First-principles data

| formula | space group | theory | remark | transverse elastic wave velocity in the polycrystal [km s⁻¹] | Θ_D (elastic) [K] |
|---|---|---|---|---|---|
| KAlTi2O6 | C2/c | GGA-PBEsol | - | 3.224 | 438.5 |
| Y2S2Se | C2/m | MACE-MPA-0+D3(BJ) (machine-learned potential) | - | 2.528 | 282.1 |
| In3AlN2SbP | Cm | r²SCAN | - | 2.437 | 296.0 |
| Cd3HgSeS3 | Ima2 | Stillinger-Weber (force field) | - | 2.435 | 273.4 |
| CaZr2SeO8 | Cmmm | HISS | - | 4.493 | 654.7 |
| ReRh2 | Immm | HSE | - | 3.558 | 492.0 |
| In5SnBiSb2Te | P1 | MACE-MPA-0+D3(BJ) (machine-learned potential) | - | 1.478 | 150.3 |
| Ba2BiSbO5 | P21 | MACE-MPA-0+D3(BJ) (machine-learned potential) | - | 1.925 | 242.5 |
| GaAl2As3 | P3m1 | GGA-PBEsol | - | 3.104 | 362.1 |
| GaAl3PSb3 | Pm | GGA-PBEsol | - | 2.765 | 306.6 |
| MnCo4Ga3 | R-3m | GGA-PBEsol | - | 2.940 | 436.5 |
| Cr3N2 | R-3m | GGA-PBEsol | doubtful | 3.408 | 544.0 |